Calculated properties

Task: estimate the DFT-HSE06 result for the point defect Sc_Mg in Al₂MgS₄ [R3̄m].
Answer: transition level (+/−) above Ev 2.52 eV and transition level (+/−) below Ec 0.46 eV

Task: estimate the r²SCAN with HSE06 band edges result for the point defect Be_B in β-YB₃H₁₂.
Answer: transition level (+/−) above Ev 3.90 eV and transition level (+/−) below Ec 1.99 eV

Q: What does r²SCAN+rVV10 with HSE06 band edges give for the point defect Baᵢ in ZnBa₂Sb₂ [Ibam] (remark: further charges may be stable)?
A: The double donor level (2+/+) above Ev is 0.70 eV and the double donor level (2+/+) below Ec is 0.10 eV.

Q: What does r²SCAN with HSE06 band edges give for the point defect O_Sb in Cu₃Y₃Sb₄ [I4̄3d]?
A: The donor level (+/0) above Ev is 0.31 eV, the donor level (+/0) below Ec is 0.32 eV, the acceptor level (0/−) above Ev is 0.51 eV and the acceptor level (0/−) below Ec is 0.12 eV.

Task: estimate the DFT-HSE06 result for the point defect F_Se in CdCu₂SiSe₃S [Cm] (Wyckoff site 2a, x = 0.64, y = 0, z = 0.22).
Answer: donor level (+/0) above Ev 1.66 eV and donor level (+/0) below Ec 0.02 eV

Q: What does DFT-HSE06 give for interstitial N in Si2(CN2)N2 [Aea2]?
A: The triple acceptor level (2−/3−) above Ev is 4.63 eV and the triple acceptor level (2−/3−) below Ec is 1.16 eV.

Q: What does r²SCAN with HSE06 band edges give for the point defect Nd_Mg in ordered MgSn₀.₅Ge₀.₅N₂ [Pmn2₁] (remark: 4f levels left out)?
A: The donor level (+/0) above Ev is 2.70 eV and the donor level (+/0) below Ec is 0.03 eV.

Q: What does DFT-HSE06 give for the V_P–O_P center in GaP (remark: the host may rearrange around O_P–v_P(+2); the host may rearrange around O_P–v_P(0); O_P–v_P can rearrange into a lower defect)?
A: The transition level (2+/0) above Ev is 0.68 eV and the transition level (2+/0) below Ec is 1.55 eV.

Task: estimate the r²SCAN with HSE06 band edges result for the point defect V_Sr in Mo₂Sr₅N₇ [P1̄] (2i Wyckoff site with reduced coordinates (0.1, 0.21, 0.42)) (remark: further charges may be stable).
Answer: double acceptor level (−/2−) above Ev 1.00 eV and double acceptor level (−/2−) below Ec 1.08 eV

Q: What does DFT-r2SCAN give for the point defect H_O in melt-quenched amorphous Sn₃₃.₃₃O₆₆.₆₇ (at.%) (site-to-site average) (remark: the same calculation in HSE06 failed its lab check; a learned potential made the glass; only 2 of 6 sites gave a value)?
A: The transition level (+/−) above Ev is 2.06 eV.

Q: What does r²SCAN with HSE06 band edges give for interstitial H in CaHfS3 [Pnma]?
A: The transition level (+/−) above Ev is 2.01 eV and the transition level (+/−) below Ec is 0.33 eV.

Q: What does DFT-HSE06 give for the point defect V_Cl in C₁₄H₁₄Cl₂N₄Zn [P2₁] (Wyckoff site 2a, x = 0.08, y = 0.18, z = 0.37)?
A: The donor level (+/0) above Ev is 3.48 eV, the donor level (+/0) below Ec is 1.80 eV, the acceptor level (0/−) above Ev is 4.31 eV and the acceptor level (0/−) below Ec is 0.97 eV.

Q: What does r²SCAN with HSE06 band edges give for the point defect In_Ba in TaInBa₂O₆ [Fm3̄m] (remark: further charges may be stable)?
A: The transition level (+/−) above Ev is 2.44 eV, the transition level (+/−) below Ec is 3.44 eV, the transition level (−/3−) above Ev is 5.20 eV and the transition level (−/3−) below Ec is 0.68 eV.

Q: What does DFT-HSE06 give for the point defect V_Ge in GeSb₄S₇ [P2₁/m]?
A: The transition level (2+/2−) above Ev is 0.65 eV and the transition level (2+/2−) below Ec is 0.98 eV.

Q: What does r²SCAN with HSE06 band edges give for the point defect Mgᵢ in rutile MgF₂ [P4₂/mnm] (remark: further charges may be stable)?
A: The transition level (2+/0) above Ev is 8.18 eV and the transition level (2+/0) below Ec is 1.29 eV.

Task: estimate the DFT-HSE06 result for the point defect Znᵢ in ZnAgNaF₄ [Imma] (remark: further charges may be stable).
Answer: double donor level (2+/+) above Ev 2.99 eV, double donor level (2+/+) below Ec 0.79 eV, donor level (+/0) above Ev 3.00 eV and donor level (+/0) below Ec 0.78 eV

Task: estimate the DFT-HSE06 result for the point defect V_Zn in ZnAgPS₄ [Pna2₁] (remark: further charges may be stable).
Answer: transition level (0/2−) above Ev 1.19 eV and transition level (0/2−) below Ec 2.21 eV

Task: estimate the r²SCAN+rVV10 with HSE06 band edges result for the point defect Seᵢ in Bi₂Ca₂Se₅ [P3̄m1].
Answer: transition level (2+/0) above Ev 0.39 eV and transition level (2+/0) below Ec 1.05 eV

Q: What does DFT-HSE06 give for the point defect Hᵢ in GaMgAgSe₃ [Cm]?
A: The transition level (+/−) above Ev is 1.09 eV and the transition level (+/−) below Ec is 0.21 eV.

Task: estimate the r²SCAN+rVV10 with HSE06 band edges result for the point defect Br_S in TlSbP₂S₆ [P2₁] (Wyckoff site 2a, x = 0.33, y = 0.42, z = 0.0).
Answer: transition level (+/−) above Ev 1.52 eV and transition level (+/−) below Ec 1.11 eV

Task: estimate the r²SCAN+rVV10 with HSE06 band edges result for the point defect La_Au in Bi₄Au₃La₃ [I4̄3d].
Answer: double donor level (2+/+) above Ev 0.65 eV, double donor level (2+/+) below Ec 0.13 eV, donor level (+/0) above Ev 0.76 eV and donor level (+/0) below Ec 0.01 eV

Q: What does DFT-HSE06 give for Sr vacancy in Sr5Ge2N6 [C2/c] (site 8f at 0.16 0.41 0.72) (remark: further charges may be stable)?
A: The double acceptor level (−/2−) above Ev is 0.70 eV and the double acceptor level (−/2−) below Ec is 1.81 eV.

Q: What does DFT-HSE06 give for the point defect V_Y in Y₂C₃N₆ [C2/m] (remark: further charges may be stable)?
A: The double acceptor level (−/2−) above Ev is 1.13 eV, the double acceptor level (−/2−) below Ec is 2.43 eV, the triple acceptor level (2−/3−) above Ev is 1.39 eV and the triple acceptor level (2−/3−) below Ec is 2.18 eV.

Task: estimate the DFT-HSE06 result for the V_Al–F_O center in α-Al₂O₃ [R3̄c].
Answer: acceptor level (0/−) above Ev 1.55 eV, acceptor level (0/−) below Ec 6.55 eV, double acceptor level (−/2−) above Ev 1.76 eV and double acceptor level (−/2−) below Ec 6.34 eV

Q: What does DD-RSH-CAM give for the point defect Hᵢ in ZnMg₅O₆ [C2/m]?
A: The transition level (+/−) above Ev is 5.74 eV and the transition level (+/−) below Ec is 1.70 eV.

Q: What does DFT-HSE06 give for the point defect Oᵢ in TaTbO₄ [C2/c] (remark: 4f levels left out)?
A: The transition level (2+/0) above Ev is 0.82 eV, the transition level (2+/0) below Ec is 4.88 eV, the transition level (0/2−) above Ev is 2.83 eV and the transition level (0/2−) below Ec is 2.88 eV.

Task: estimate the DFT-HSE06 result for the point defect V_Si in ordered CdSn₀.₅Si₀.₅P₂ [I4̄] (remark: further charges may be stable).
Answer: double donor level (2+/+) above Ev 0.31 eV, double donor level (2+/+) below Ec 1.64 eV, donor level (+/0) above Ev 0.43 eV, donor level (+/0) below Ec 1.53 eV, transition level (0/2−) above Ev 1.84 eV and transition level (0/2−) below Ec 0.12 eV

Task: estimate the DFT-HSE06 result for the point defect Rh_Zr in melt-quenched amorphous Zr₃₃.₃₃O₆₆.₆₇ (at.%) (site-to-site average) (remark: this method failed its lab check; a learned potential made the glass).
Answer: triple acceptor level (2−/3−) above Ev 4.08 eV, triple acceptor level (2−/3−) below Ec 1.13 eV, transition level (+/−) above Ev 1.65 eV and transition level (+/−) below Ec 3.55 eV

Task: estimate the DD-RSH-CAM result for the point defect V_P in BiZnSr₂P [P2₁/m] (remark: further charges may be stable).
Answer: donor level (+/0) above Ev 0.92 eV and donor level (+/0) below Ec 0.00 eV

Q: What does r²SCAN with HSE06 band edges give for the point defect N_Se in InCuSeS [Cc]?
A: The acceptor level (0/−) above Ev is 0.05 eV and the acceptor level (0/−) below Ec is 0.95 eV.

Task: estimate the DFT-HSE06 result for interstitial H in AgCdInSe3 [Cm].
Answer: donor level (+/0) above Ev 0.73 eV and donor level (+/0) below Ec 0.01 eV

Task: estimate the DFT-HSE06 result for the point defect V_S in ordered Hf₀.₇₅Zr₀.₂₅S₂ [R3̄m] (Wyckoff site 18h, x = 0.17, y = 0.83, z = 0.09) (remark: further charges may be stable).
Answer: double donor level (2+/+) above Ev 1.62 eV, double donor level (2+/+) below Ec 0.09 eV, donor level (+/0) above Ev 1.68 eV and donor level (+/0) below Ec 0.02 eV